{"formula": "Ba₄ZnTiTa₂O₁₂", "sg": "P4/mmm, #123", "xc": "r2SCAN", "electron effective mass [m_0]": 0.65}
{"formula": "potassium trivanadate", "sg": "P2₁/m, #11", "xc": "r2SCAN", "electron effective mass [m_0]": 3.30}
{"formula": "Ba5SrS2Se4", "sg": "C2/m", "xc": "PBEsol", "remark": "doubtful", "electron effective mass [m_0]": 0.41}
{"formula": "Zn3GaAlO6", "sg": "R3m", "xc": "r2SCAN+D4", "electron effective mass [m_0]": 0.27}
{"formula": "Ba₂SrAl₂MoO₉", "sg": "P3̄m1, #164", "xc": "PBEsol", "electron effective mass [m_0]": 1.14}